compound	symmetry	method	calculated band gap with SOC [eV]
TiMgBiO₅	No. 14	HSE	0.00
Ti8CoAu3	P4/mmm	r²SCAN	0.00